Computed values

Compound; Space group; Theory; Remark; Total spin moment [μB/formula unit]
monoclinic Pm4Sr2H2O7; C2/m; r2SCAN meta-GGA; 4f moments left out; 0.00